First-principles data

Compound & Symmetry & Case & Theory & Remark & Result \\
\hline
ULa2O6 & P-3m1, No. 164 & - & HISS+SOC & - & calculated band gap 3.71 eV \\
m-HfO2 & - & Ca_Hf-H_i complex & PBE0 & the host may rearrange around Ca_Hf–H_i(+1); the host may rearrange around Ca_Hf(0) & binding energy (positive if they attract) (Ca_Hf(0) + H_i(+1) → Ca_Hf–H_i(+1)) 0.24 eV \\
C8H24N2O4S & P42/nmc, No. 137 & - & r2SCAN+rVV10 & - & elastic constant (C11) 29.3 GPa; elastic constant (C12) 13.0 GPa; elastic constant (C13) 14.8 GPa; elastic constant (C33) 33.5 GPa; elastic constant (C44) 6.9 GPa; elastic constant (C66) 8.6 GPa \\
Nb6CP2 & P21/c & - & r2SCAN meta-GGA & - & reflectance (450 nm) 54 %; reflectance (550 nm) 55 %; reflectance (633 nm) 56 %; reflectance (650 nm) 57 % \\
Cd2Hg3Zn3Te8 & P3m1, No. 156 & - & DFT (PBEsol) & - & lowest optical phonon at the zone centre (negative if imaginary) 14.34 cm⁻¹; mean lattice thermal conductivity at 300 K 1.493 W/(m K); lattice thermal conductivity across the c axis at 300 K 1.670 W/(m K); mean lattice thermal conductivity at 300 K with a single isotope of each element 1.508 W/(m K) \\
a-La24.7Hf8.2Ti4.5O62.5 & - & - & r2SCAN+rVV10 & a learned potential made the glass & density 6.664 g/cm³; Young's modulus 92.129 GPa; mean coordination of the cations 6.505; mean bond length 2.349 Å; formation energy -3.708 eV/atom \\
MnRuNiAl & F-43m, No. 216 & +0.75% [001] uniaxial strain & HSE06 hybrid DFT & - & lowest optical phonon at the zone centre (negative if imaginary) 203.1 cm⁻¹ \\
AuF4 & Fdd2, No. 43 & at a temperature of 300 K & r2SCAN meta-GGA & - & frequency below which heat is carried (50%) 31 cm-1; frequency below which heat is carried (90%) 95 cm-1 \\
crystalline Ta3Hf on amorphous Al2O3 with 4.5 O/nm² between them & - & - & r2SCAN with HSE06 band edges & a learned potential made the glass; doubtful & hole barrier 4.464 eV \\
Sr2AgCuSe2F2 & P-4m2, No. 115 & free holes & r2SCAN + SOC & - & highest power factor over relaxation time (300 K) 11 ×10¹⁰ W/(m K² s); highest power factor over relaxation time (600 K) 25 ×10¹⁰ W/(m K² s); highest power factor over relaxation time (900 K) 33 ×10¹⁰ W/(m K² s) \\
VP2O7 & C2/c, No. 15 & - & r2SCAN+U & - & vibrational free energy (50 K) 99 meV/atom; vibrational free energy (100 K) 98 meV/atom; vibrational free energy (200 K) 92 meV/atom; vibrational free energy (298 K) 79 meV/atom; vibrational free energy (600 K) 11 meV/atom; vibrational free energy (1000 K) -129 meV/atom \\
Tl2GeS3 & P-1, No. 2 & free holes & r2SCAN + SOC & - & highest power factor over relaxation time (300 K) 12 ×10¹⁰ W/(m K² s); highest power factor over relaxation time (600 K) 30 ×10¹⁰ W/(m K² s); highest power factor over relaxation time (900 K) 44 ×10¹⁰ W/(m K² s) \\
KRhTe2 & P-3m1 & - & r2SCAN meta-GGA & - & formation energy -0.75 eV/atom \\
BaY2O4 & Pnma & - & r2SCAN meta-GGA & - & distance to the next valence band 0.00 eV \\
Ba2TlNbO6 & R-3, No. 148 & point defect Tl_Ba[0], 30-atom supercell, referenced to the pure elements & r2SCAN meta-GGA & - & formation energy 6.36 eV \\
AgScP2S6 & P-31c, No. 163 & free holes & r2SCAN + SOC & - & highest power factor over relaxation time (300 K) 17 ×10¹⁰ W/(m K² s); highest power factor over relaxation time (600 K) 25 ×10¹⁰ W/(m K² s); highest power factor over relaxation time (900 K) 27 ×10¹⁰ W/(m K² s) \\
ZnAlON & Pmc21, No. 26 & - & r2SCAN meta-GGA & - & elastic constant (C44) 77.2 GPa; elastic constant (C55) 70.1 GPa; elastic constant (C66) 67.8 GPa \\
Ti3GaB & Pm-3m & - & PBEsol+DMFT & - & largest lasting moment of a d shell in the paramagnet 0.121 μB; largest instantaneous moment of a d shell 1.599 μB; mass enhancement of the quasiparticles 1.190 \\
NdPt2B & P6222, No. 180 & - & r2SCAN meta-GGA & - & reflectance (450 nm) 45 %; reflectance (550 nm) 43 %; reflectance (633 nm) 53 %; reflectance (650 nm) 54 % \\
Hg2HfCl5 & P-1, No. 2 & - & r2SCAN+rVV10 & - & reflectance (450 nm) 14 %; reflectance (550 nm) 12 %; reflectance (633 nm) 12 %; reflectance (650 nm) 13 % \\
amorphous Ti60Ta40 oxide & - & - & r2SCAN with HSE06's shift & a learned potential made the glass & calculated Tauc gap 4.152 eV; refractive index at 633 nm 2.260 \\
Pd2NiSi & Cmcm, No. 63 & - & r2SCAN meta-GGA & - & plasma frequency 4.87 eV; rms Fermi velocity 5.44 ×10⁵ m/s; resistivity times mean free path 11.9 ×10⁻¹⁶ Ω m²; lowest plasma frequency 4.52 eV; highest plasma frequency 5.16 eV; resistivity times mean free path along best axis 10.0 ×10⁻¹⁶ Ω m² \\
(001) Zn2GeSiN4 surface & P21, No. 4 & outermost layer N, subsurface ZnGe & r2SCAN meta-GGA & - & surface energy 2.01 J/m2 \\
Na7O2I3 & I4/mmm, No. 139 & - & r2SCAN meta-GGA & - & shear modulus 16.9 GPa; Young's modulus 41.9 GPa; Poisson ratio 0.24; density 3.48 g/cm³; hydrostatic bulk modulus 26.5 GPa; universal anisotropy index 0.14 \\